Computed values

orthorhombic Ni2CuAl (Pmm2) by GGA-PBEsol -> unit cell volume 45.47 Å³, number of atoms in the cell 4
trigonal MgZn7S5Se3 (P3m1) by r²SCAN -> volume of the conventional unit cell (16 atoms) 337.7 Å³